Simulation summary

[TM] CsHg2GaTe4 (I222): volume of the unit cell (16 atoms) = 598.0 Å³
[PBE+U] Mn2Cr2Ta2O9 (C2/c): volume of the unit cell (Z = 4) = 736.8 Å³, volume per atom = 12.28 Å³
[DFT-PBEsol] Ti3VO8 (Immm): volume of the unit cell = 245.7 Å³, number of formula units Z = 2
[DFT-PBEsol] Mg3Zn2O5 (I4/mmm): volume of the unit cell = 190.3 Å³, number of formula units Z = 2, volume per atom = 9.514 Å³
[DFT (r2SCAN)] Ti10Mn8FeCu (I4/mmm) (remark: doubtful: the cells may be in different spin or electronic states, so their differences needn't come from the stated change): volume of the unit cell (40 atoms) = 522.6 Å³
[DFT-PBEsol] purple plague (P-3m1): volume of the unit cell = 50.06 Å³, number of atoms in the cell = 3
[DFT (r2SCAN)] AlHfVO6 (Pc): volume of the unit cell (Z = 4) = 357.1 Å³
[mBEEF] K2SnHfTe4 (P2/m): volume of the unit cell (8 atoms) = 277.4 Å³
[DFT (r2SCAN)] Zr3CoNiIrAl3 (P-6): volume of the unit cell = 146.7 Å³, number of atoms in the cell = 9, volume per atom = 16.30 Å³
[DFT (r2SCAN)] Ba2Ga5Ge3 (Ibam): volume of the unit cell = 914.8 Å³, number of atoms in the cell = 40
[DFT-PBEsol] BaRh2 (Fd-3m) (remark: doubtful): volume of the unit cell (24 atoms) = 467.5 Å³
[PET-OMat-S (machine-learned potential)] Sc2TeSe (R3m): volume of the unit cell (hexagonal axes) = 274.6 Å³, number of formula units Z = 3